Computed values

| Crystal | Space group | Case | Method | Atomic volume [Å3/atom] |
|---|---|---|---|---|
| Zn5S2SeTe2 | Cm | -2% biaxial strain in the (001) plane | SevenNet-0 (machine-learned potential) | 24.0 |
| FeGe3 | P-1 | - | r2SCAN meta-GGA | 15.8 |
| TiNb3CN3 | P3m1 | +0.8% biaxial strain in the (0001) plane | r2SCAN meta-GGA | 10.8 |
| YBiO2Se | Cmcm | - | DFT-LDA | 17.3 |